## Fm-3m SrS(100) on Pmmm KAuO2(010)
r2SCAN+rVV10 with HSE06 band edges results
valence band offset E$_v$(SrS) − E$_v$(KAuO$_2$): -0.597 eV
conduction band offset E$_c$(SrS) − E$_c$(KAuO$_2$): -0.0805 eV

## CaF$_2$(110) [Fm$\bar{3}$m]/Ga$_2$Se$_3$(010) [Cc] junction
r2SCAN+rVV10 with HSE06 band edges results
valence band offset E$_v$(CaF$_2$) − E$_v$(Ga$_2$Se$_3$): -4.85 eV
conduction band offset E$_c$(CaF$_2$) − E$_c$(Ga$_2$Se$_3$): 2.58 eV

## Fm-3m SrF2(111) on P-3m1 CaMg2Sb2(0001)
r2SCAN+rVV10 with HSE06 band edges results
valence band offset E$_v$(SrF$_2$) − E$_v$(CaMg$_2$Sb$_2$): -6.09 eV
conduction band offset E$_c$(SrF$_2$) − E$_c$(CaMg$_2$Sb$_2$): 1.81 eV

## AlGaAs$_2$(100) [P$\bar{4}$m2] [zincblende (110)]/Ge(110) [Fd$\bar{3}$m] junction
r2SCAN+rVV10 with dielectric-dependent hybrid r2SCAN band edges results
remark: not checked against measurements
valence band offset E$_v$(AlGaAs$_2$) − E$_v$(Ge): -1.01 eV
conduction band offset E$_c$(AlGaAs$_2$) − E$_c$(Ge): 0.23 eV

## MgGeAs$_2$(001) [I$\bar{4}$2d]/AlInAs$_2$(001) [P$\bar{4}$m2] [zincblende (100)] junction
r2SCAN+rVV10 with dielectric-dependent hybrid r2SCAN band edges results
remark: not checked against measurements
valence band offset E$_v$(MgGeAs$_2$) − E$_v$(AlInAs$_2$): 0.03 eV
conduction band offset E$_c$(MgGeAs$_2$) − E$_c$(AlInAs$_2$): 0.12 eV

## PbS(100) [Fm$\bar{3}$m]/MgSiAs$_2$(001) [I$\bar{4}$2d] junction
r2SCAN+rVV10 with HSE06 band edges results
valence band offset E$_v$(PbS) − E$_v$(MgSiAs$_2$): -0.0392 eV
conduction band offset E$_c$(PbS) − E$_c$(MgSiAs$_2$): -1.35 eV

## Ba$_3$As$_2$O$_8$(0001) [R$\bar{3}$m]/InP(110) [F$\bar{4}$3m] junction
r2SCAN+rVV10 with HSE06 band edges results
valence band offset E$_v$(Ba$_3$As$_2$O$_8$) − E$_v$(InP): -2.22 eV
conduction band offset E$_c$(Ba$_3$As$_2$O$_8$) − E$_c$(InP): 2.67 eV

## Sr$_4$As$_2$O(001) [I4/mmm]/RbBr(100) [Fm$\bar{3}$m] junction
r2SCAN+rVV10 with HSE06 band edges results
valence band offset E$_v$(Sr$_4$As$_2$O) − E$_v$(RbBr): 3.38 eV
conduction band offset E$_c$(Sr$_4$As$_2$O) − E$_c$(RbBr): -0.236 eV

## MgGeP$_2$(001) [I$\bar{4}$2d]/AlInP$_2$(001) [P$\bar{4}$m2] [zincblende (100)] junction, fit 2
r2SCAN+rVV10 with HSE06 band edges results
remark: not checked against measurements
valence band offset E$_v$(MgGeP$_2$) − E$_v$(AlInP$_2$): 0.02 eV
conduction band offset E$_c$(MgGeP$_2$) − E$_c$(AlInP$_2$): -0.08 eV

## InAs(100) [F$\bar{4}$3m]/CuI(100) [F$\bar{4}$3m] junction, fit 2
r2SCAN+rVV10 with HSE06 band edges results
remark: not checked against measurements
valence band offset E$_v$(InAs) − E$_v$(CuI): -0.17 eV
conduction band offset E$_c$(InAs) − E$_c$(CuI): -2.43 eV

## MgF$_2$(110) [P4$_2$/mnm]/Ag$_3$AsSe$_3$(11$\bar{2}$0) [R3c] junction
r2SCAN+rVV10 with HSE06 band edges results
valence band offset E$_v$(MgF$_2$) − E$_v$(Ag$_3$AsSe$_3$): -6.53 eV
conduction band offset E$_c$(MgF$_2$) − E$_c$(Ag$_3$AsSe$_3$): 1.76 eV

## Pbcn MgNb2O6(110) on Fm-3m PrN(100)
r2SCAN+rVV10 with HSE06 band edges results
remark: 4f levels left out
valence band offset E$_v$(MgNb$_2$O$_6$) − E$_v$(PrN): -3.93 eV
conduction band offset E$_c$(MgNb$_2$O$_6$) − E$_c$(PrN): 0.837 eV

## La$_2$Sn$_2$O$_7$(100) [Fd$\bar{3}$m]/AlP(100) [F$\bar{4}$3m] junction
r2SCAN+rVV10 with HSE06 band edges results
valence band offset E$_v$(La$_2$Sn$_2$O$_7$) − E$_v$(AlP): -2.83 eV
conduction band offset E$_c$(La$_2$Sn$_2$O$_7$) − E$_c$(AlP): -0.651 eV

## MoS$_2$(0001) [P6$_3$/mmc]/GaAs(111)B [F$\bar{4}$3m] junction, fit 2
r2SCAN+rVV10 with HSE06 band edges results
valence band offset E$_v$(MoS$_2$) − E$_v$(GaAs): -0.877 eV
conduction band offset E$_c$(MoS$_2$) − E$_c$(GaAs): -0.736 eV

## Bi$_2$SiO$_5$(100) [Cmc2$_1$]/Cu$_3$NbSe$_4$(110) [P$\bar{4}$3m] junction
r2SCAN+rVV10 with HSE06 band edges results
valence band offset E$_v$(Bi$_2$SiO$_5$) − E$_v$(Cu$_3$NbSe$_4$): -1.72 eV

## CaTa$_4$O$_{11}$(10$\bar{1}$2) [P6$_3$22]/MoS$_2$(0001) [R3m] junction
r2SCAN+rVV10 with HSE06 band edges results
valence band offset E$_v$(CaTa$_4$O$_{11}$) − E$_v$(MoS$_2$): -1.49 eV
conduction band offset E$_c$(CaTa$_4$O$_{11}$) − E$_c$(MoS$_2$): 2.05 eV

## CdTe(100) [F$\bar{4}$3m]/PbS(100) [Fm$\bar{3}$m] junction
r2SCAN+rVV10 with HSE06 band edges results
valence band offset E$_v$(CdTe) − E$_v$(PbS): -0.0606 eV

## CdS(110) [F$\bar{4}$3m]/Ge(110) [Fd$\bar{3}$m] junction
r2SCAN+rVV10 results
valence band offset E$_v$(CdS) − E$_v$(Ge): -1.69 eV
experiment: the interface of Ge with CdS: valence band offset 1.75 eV (Ge's edge is the higher, amorphous Ge on cleaved CdS, photoemission)

## CaTe(100) [Fm$\bar{3}$m]/MgCO$_3$(10$\bar{1}$4) [R$\bar{3}$c] junction
r2SCAN+rVV10 with HSE06 band edges results
valence band offset E$_v$(CaTe) − E$_v$(MgCO$_3$): 4.05 eV
conduction band offset E$_c$(CaTe) − E$_c$(MgCO$_3$): -1.07 eV

## WSe$_2$(0001) [P6$_3$/mmc]/CdS(0001)A [P6$_3$mc] junction
r2SCAN+rVV10 with HSE06 band edges results
valence band offset E$_v$(WSe$_2$) − E$_v$(CdS): 1.83 eV
conduction band offset E$_c$(WSe$_2$) − E$_c$(CdS): 1.05 eV
experiment: the interface of WSe2 with CdS (wurtzite): valence band offset 0.6 eV (WSe2's edge is the higher, textured CdS(0001) film on WSe2(0001), photoemission)

## GeTe(111) [Fm$\bar{3}$m]/BaCu$_2$Se$_2$(101) [Pnma] junction
r2SCAN+rVV10 with HSE06 band edges results
valence band offset E$_v$(GeTe) − E$_v$(BaCu$_2$Se$_2$): 0.68 eV
conduction band offset E$_c$(GeTe) − E$_c$(BaCu$_2$Se$_2$): -0.72 eV

## AgScSe$_2$(10$\bar{1}$2) [P$\bar{3}$m1]/BeSe(110) [F$\bar{4}$3m] junction
r2SCAN+rVV10 with HSE06 band edges results
valence band offset E$_v$(AgScSe$_2$) − E$_v$(BeSe): 0.71 eV
conduction band offset E$_c$(AgScSe$_2$) − E$_c$(BeSe): -1.27 eV

## GaAs(100) [F$\bar{4}$3m]/ZnSe(100) [F$\bar{4}$3m] junction, fit 2
r2SCAN+rVV10 with dielectric-dependent hybrid r2SCAN band edges results
valence band offset E$_v$(GaAs) − E$_v$(ZnSe): 0.76 eV
experiment: the interface of GaAs with ZnSe: valence band offset 0.96 eV (GaAs's edge is the higher, (110) face, crystalline ZnSe deposited on hot GaAs(110), photoemission)

## SrGd$_2$O$_4$(100) [Pnma]/HfSiO$_4$(100) [I4$_1$/amd] junction
r2SCAN+rVV10 with HSE06 band edges results
remark: 4f levels left out
valence band offset E$_v$(SrGd$_2$O$_4$) − E$_v$(HfSiO$_4$): 1.32 eV
conduction band offset E$_c$(SrGd$_2$O$_4$) − E$_c$(HfSiO$_4$): -0.883 eV

## Cu$_2$ZnSiS$_4$(010) [Pmn2$_1$]/AgAlTe$_2$(103) [I$\bar{4}$2d] junction
r2SCAN+rVV10 with HSE06 band edges results
valence band offset E$_v$(Cu$_2$ZnSiS$_4$) − E$_v$(AgAlTe$_2$): -0.33 eV
conduction band offset E$_c$(Cu$_2$ZnSiS$_4$) − E$_c$(AgAlTe$_2$): 0.41 eV

## Pna21 MgGeN2(010) on P63/mmc MoSe2(0001)
r2SCAN+rVV10 with HSE06 band edges results
valence band offset E$_v$(MgGeN$_2$) − E$_v$(MoSe$_2$): -1.19 eV
conduction band offset E$_c$(MgGeN$_2$) − E$_c$(MoSe$_2$): 1.58 eV

## Rb$_2$O(100) [Fm$\bar{3}$m]/Bi$_4$Si$_3$O$_{12}$(100) [I$\bar{4}$3d] junction
r2SCAN+rVV10 with HSE06 band edges results
valence band offset E$_v$(Rb$_2$O) − E$_v$(Bi$_4$Si$_3$O$_{12}$): 2.82 eV
conduction band offset E$_c$(Rb$_2$O) − E$_c$(Bi$_4$Si$_3$O$_{12}$): 0.736 eV

## ZnGeP$_2$(101) [I$\bar{4}$2d]/ZnSiAs$_2$(101) [I$\bar{4}$2d] junction, fit 2
r2SCAN+rVV10 with dielectric-dependent hybrid r2SCAN band edges results
remark: not checked against measurements
valence band offset E$_v$(ZnGeP$_2$) − E$_v$(ZnSiAs$_2$): -0.24 eV
conduction band offset E$_c$(ZnGeP$_2$) − E$_c$(ZnSiAs$_2$): -0.13 eV

## P63mc AlN(11-20) on I222 Ag2BaSnSe4(001)
r2SCAN+rVV10 with HSE06 band edges results
valence band offset E$_v$(AlN) − E$_v$(Ag$_2$BaSnSe$_4$): -1.89 eV
conduction band offset E$_c$(AlN) − E$_c$(Ag$_2$BaSnSe$_4$): 2.88 eV

## GeSe(001) [Pnma]/LuNbO$_4$(010) [C2/c] junction
r2SCAN+rVV10 with HSE06 band edges results
valence band offset E$_v$(GeSe) − E$_v$(LuNbO$_4$): 3.42 eV
conduction band offset E$_c$(GeSe) − E$_c$(LuNbO$_4$): -0.449 eV

## Fm-3m K2PtCl6(111) on Fm-3m HfO2(111)
r2SCAN+rVV10 with HSE06 band edges results
valence band offset E$_v$(K$_2$PtCl$_6$) − E$_v$(HfO$_2$): -0.48 eV
conduction band offset E$_c$(K$_2$PtCl$_6$) − E$_c$(HfO$_2$): -2.99 eV

## Rb$_2$TeCl$_6$(111) [Fm$\bar{3}$m]/Ge(111) [Fd$\bar{3}$m] junction
r2SCAN+rVV10 with HSE06 band edges results
valence band offset E$_v$(Rb$_2$TeCl$_6$) − E$_v$(Ge): -1.98 eV
conduction band offset E$_c$(Rb$_2$TeCl$_6$) − E$_c$(Ge): 0.425 eV